According to r2SCAN+rVV10, trigonal CuNb4C2S4 in P3m1, trigonal has a colour parameter L* of 68, a redness (a*) of 2, a b* value of -4 and a chroma (C*ab) of 4. At the r2SCAN and r2SCAN+rVV10 level, rhombohedral CsPt2Se3 in R-3m, rhombohedral shows a frequency of the highest polar LO mode of 232 cm⁻¹. At the HSE level, tetragonal K5CoO2S in P4/mmm, tetragonal shows a theoretical minimum vertical gap between the valence and conduction bands of 2.36 eV. At the r²SCAN level, monoclinic Rb3VO(CO3)(O2)2 in Cm, monoclinic shows a mean atomic volume of 16.6 Å³ per atom. According to r²SCAN, triclinic V3W5Cu2 in P-1, triclinic has a crystal density of 13.91 g cm⁻³, an energy relative to the most stable decomposition products of 24 meV per atom, a cohesive energy of 6.22 eV/atom and a density of states at the Fermi level of 0.46 per eV per atom. At the r2SCAN+rVV10 with HSE06 band edges level, interstitial H in ScPSe3S in P-1 (in the growth that favours it most) shows a formation energy with the Fermi level at midgap of 1.26 eV. At the r²SCAN level, Ga2BiSbO8 in Immm (on the lattice of Al2BiSbO8) shows a lowest zone-centre optic mode frequency (negative when imaginary) of 55.31 cm⁻¹. At the r²SCAN level, monoclinic Pd4Pt2Au3 in C2/m, monoclinic shows an average Bader volume of Pd of 14.8 Å3, an average Bader volume of Pt of 16.7 Å3 and an average Bader volume of Au of 16.7 Å3.